Q: What does DFT-PBEsol give for tetragonal Sc3Pd2Ga (P4/mmm)?
A: The unit cell volume (6 atoms) is 106.0 Å³.

Q: What does r2SCAN+rVV10 give for tetragonal Mg5STe4 (I-4)?
A: The cell volume is 617.1 Å³ and the number of formula units Z is 2.

Task: estimate the SevenNet-0 (machine-learned potential) result for hexagonal BaZrAs2 (P6_3/mmc).
Answer: unit-cell volume (Z = 2) 221.0 Å³ and volume per atom 27.62 Å³

Task: estimate the DFT-r2SCAN result for Pt5S5O3 (Cm).
Answer: cell volume (Z = 2) 460.2 Å³ and volume per atom 17.70 Å³

Task: estimate the r2SCAN+rVV10 result for orthorhombic Zn3GeS4 (Pmm2).
Answer: cell volume 169.5 Å³, number of atoms in the cell 8 and volume per atom 21.19 Å³

Q: What does DFT-r2SCAN give for V-phase Sc2AlSi2?
A: The volume of the conventional unit cell is 173.1 Å³ and the number of atoms in the cell is 10.

Task: estimate the DFT (LDA) result for hexagonal InGaSe3 (P6_3/mmc).
Answer: unit-cell volume 239.8 Å³ and number of formula units Z 2

Q: What does DFT-PBEsol give for orthorhombic W2C3 (Imm2)?
A: The cell volume (Z = 2) is 106.1 Å³.

Q: What does r2SCAN+rVV10 give for cubic Cs2PdGeCl6 (Fm-3m)?
A: The unit cell volume (40 atoms) is 1058 Å³ and the volume per atom is 26.45 Å³.

Q: What does DFT-PBEsol give for tetragonal CuZnCdScS4 (I-4)?
A: The volume of the conventional unit cell (Z = 2) is 335.7 Å³.

Task: estimate the DFT-r2SCAN result for monoclinic Cs2SiS3 (C2/m).
Answer: volume of the conventional unit cell 809.8 Å³, number of formula units Z 4 and volume per atom 33.74 Å³

Q: What does DFT-r2SCAN give for tetragonal Zr2VMnGe2 (P-4m2) (remark: doubtful)?
A: The cell volume V is 102.7 Å³, the number of atoms in the cell is 6 and the volume per atom is 17.12 Å³.

Task: estimate the r2SCAN+rVV10 result for 2H-niobium diselenide.
Answer: unit cell volume (Z = 2) 135.7 Å³

Q: What does DFT-PBE give for rhombohedral La3NbO6 (R-3c)?
A: The cell volume V (hexagonal axes) is 852.6 Å³ and the number of formula units Z is 6.

Task: estimate the DFT-r2SCAN result for tetragonal ordered Cd0.6Hg0.4S (I-4m2).
Answer: cell volume 513.0 Å³ and number of atoms in the cell 20

Task: estimate the DFT-PBEsol result for β1-K2ThF6.
Answer: unit-cell volume 141.4 Å³ and number of formula units Z 1